DFT results

HSE06 with spin-orbit coupling where it matters, at 300 K predicts that ZnSi4C4 (P-3m1) (carriers: holes) has a hole density-of-states effective mass (HSE06) of 2.31 m_0.